Within G₀W₀@r2SCAN, RbAt in Pm-3m is found to have a one-shot GW band gap of 4.73 eV.